Computed values

We ran DFT-r2SCAN on monoclinic SrNb2O5 (space group P2/m) and found that its conventional cell volume (Z = 8) is 844.8 Å³.
We ran DFT (LDA) on cubic Cu3CdTi4O12 (space group Im-3) and found that its unit cell volume (40 atoms) is 387.2 Å³ and its volume per atom is 9.680 Å³.
We ran DFT-r2SCAN on monoclinic HgH2P4O12 (space group P21/c) and found that its cell volume V (38 atoms) is 483.0 Å³ and its volume per atom is 12.71 Å³.
We ran r2SCAN+rVV10 on KZnSeF (space group P4/nmm) and found that its volume of the conventional unit cell (8 atoms) is 166.2 Å³.
We ran PET-OMAD-S (machine-learned potential) on Hf3Zr2TiN6 (space group C2/m) and found that its unit cell volume is 269.5 Å³ and its number of formula units Z is 2.
When monoclinic MgCo4O8 (space group C2) is calculated with r2SCAN+U, the conventional cell volume (26 atoms) is 257.9 Å³.
We ran DFT-PBE on monoclinic CSi3O8 (space group C2/m) and found that its cell volume is 193.3 Å³, its number of formula units Z is 2 and its volume per atom is 8.052 Å³.
We ran DFT-HSE06 on W5CoRu5Pt (space group Imm2) and found that its conventional cell volume is 340.1 Å³, its number of atoms in the cell is 24 and its volume per atom is 14.17 Å³.
When monoclinic Si8C3Ge5 (space group Pm) is calculated with DFT-PBEsol, the cell volume V (Z = 1) is 273.4 Å³.
We ran DFT (LDA) on monoclinic Cd4S3Te (space group Cm) and found that its unit cell volume is 423.9 Å³ and its number of formula units Z is 2.
We ran BLYP on LaPO4 (space group P21/c) and found that its unit-cell volume (24 atoms) is 327.1 Å³.
When rhombohedral B5P3As2 (space group R3m) is calculated with DFT-r2SCAN, the volume of the conventional unit cell (hexagonal axes, 30 atoms) is 373.7 Å³ and the volume per atom is 12.46 Å³.